{"formula": "tetragonal potassium manganese oxide KMnO2", "sg": "I-42d", "xc": "PBE", "volume of the conventional unit cell [Å³]": 241.3, "number of formula units Z": 4}
{"formula": "trigonal intermetallic V2Re7", "sg": "P-3m1", "xc": "r2SCAN+SOC", "volume of the conventional unit cell (Z = 1) [Å³]": 129.7}
{"formula": "LiMn2FeO6", "sg": "R3", "xc": "HSE06", "volume of the conventional unit cell (hexagonal axes, Z = 3) [Å³]": 272.7}
{"formula": "hexagonal lanthanum yttrium chloride LaYCl6", "sg": "P-6", "xc": "PBEsol", "volume of the conventional unit cell (8 atoms) [Å³]": 194.8}
{"formula": "rhombohedral intermetallic PtAuSn5Bi2", "sg": "R3m", "xc": "r2SCAN", "volume of the conventional unit cell (hexagonal axes, 27 atoms) [Å³]": 733.6, "volume per atom [Å³]": 27.17}
{"formula": "hexagonal lanthanum scandate", "sg": "P-6m2", "xc": "r2SCAN", "volume of the conventional unit cell [Å³]": 93.39, "number of atoms in the cell": 5}
{"formula": "wurtzite indium(III) phosphide", "sg": "P63mc", "xc": "LDA", "volume of the conventional unit cell (4 atoms) [Å³]": 99.55}
{"formula": "orthorhombic indium tantalate", "sg": "Cmcm", "xc": "PET-MAD-S 1.6 (machine-learned potential)", "volume of the conventional unit cell (Z = 4) [Å³]": 355.1, "volume per atom [Å³]": 14.80}